sodalite-type Mg₄P₆N₁₂S by r2SCAN meta-GGA => energy above hull 0.0 meV/atom, cohesive energy 4.83 eV/atom, density 2.82 g/cm³
LaYNi₁₀ in Pmmm by r2SCAN meta-GGA => bulk modulus 155 GPa
InSbS₂ in P4/mmm by DFT (PBEsol) (remark: doubtful: the k-mesh, or the interpolation on it, may be too coarse) => shear modulus (Hill average) 18.17 GPa, Young's modulus (Hill average) 49.98 GPa, elastic constant C11 84.69 GPa, elastic constant C13 43.83 GPa, elastic constant C33 140.5 GPa
K₂CaTa₂O₇ in I4/mmm by r2SCAN meta-GGA => electron density of states mass 1.1 m_e, effective density of conduction states at 300 K 3.1e+19 per cm³, distance to the next conduction band 0.12 eV, hole mass 3.7 m_e, hole density of states mass 7.7 m_e, effective density of valence states at 300 K 5.3e+20 per cm³
AgSb2As in P4mm by r2SCAN meta-GGA => energy of formation 0.1 eV/atom
IrNiSe₄ in C2/m, ultrathin sheet, 2L by r²SCAN+D3(BJ) => cleavage energy 0.8 J/m2
V2Rh3Zn in P4/mmm by r2SCAN meta-GGA => plasma frequency 4.72 eV, rms Fermi velocity 4.34 ×10⁵ m/s, resistivity times mean free path 10.4 ×10⁻¹⁶ Ω m², lowest plasma frequency 3.54 eV, highest plasma frequency 5.21 eV, resistivity times mean free path along best axis 8.49 ×10⁻¹⁶ Ω m²
ordered In₀.₇₅Al₀.₂₅P in P-43m, point defect Mn_In by r²SCAN with HSE06 band edges => zero phonon line (electron capture at charge 0) 1.40 eV
Cu(111) on top of orthorhombic perovskite-type SrSnO₃(001) by r²SCAN+rVV10 with HSE06 band edges => electron barrier 0.28 eV
NiCu₉Au₂ in P-1 by r2SCAN meta-GGA => mean Bader charge (Ni) 0.02 e, mean Bader charge (Cu) 0.11 e, mean Bader charge (Au) -0.52 e
ScGaAl in P6₃/mmc by r2SCAN meta-GGA (remark: metallic, and in good metals electrons carry most of the heat) => bulk over shear modulus 1.31, longitudinal sound speed 6.45 km/s, transverse sound speed 3.97 km/s, mean sound speed 4.38 km/s, Debye temperature 501 K, minimum lattice thermal conductivity 1.2 W/(m K)
Sr₂PtRhN₂ in Pmmm by r2SCAN meta-GGA => states at the Fermi level 0.30 per eV per atom